Computed values

compound	space group	method	remark	result
La2CuPO2	P63/mmc	PBE	-	magnetic moment 0.00 μB/formula unit
rhombohedral PaY3Na4Se8	R-3m	r²SCAN+rVV10	-	magnetic moment per formula unit 0.00 μB
trigonal Co8LaBr	P-3	r²SCAN	the magnetic order is undecided	net moment 13.54 μB per formula unit
hexagonal AuMgGd	P-62m	r²SCAN	-	net moment 0.00 μB/formula unit